Calculated properties

rhombohedral ScCrF6 (#148) / r2SCAN meta-GGA / cell volume (hexagonal axes, 24 atoms) 322.6 Å³
trigonal ScIn6GaN8 (#156) / PET-OMAD-S (machine-learned potential) / unit cell volume 237.4 Å³ / number of formula units Z 1 / volume per atom 14.84 Å³
BaBiSnF7 (P-1) / r2SCAN meta-GGA / cell volume (Z = 4) 641.2 Å³ / volume per atom 16.03 Å³
diamond-structure Pb (#227) / DFT-LDA / cell volume 297.1 Å³ / number of atoms in the cell 8